Calculated properties

Q: What does PBEsol give for La2CuSi in Pmmm?
A: The aggregate compressional wave velocity VP is 3.823 km s⁻¹, the transverse sound velocity vt of the polycrystalline aggregate is 1.965 km s⁻¹ and the Debye temperature ΘD from the average sound velocity is 228.4 K.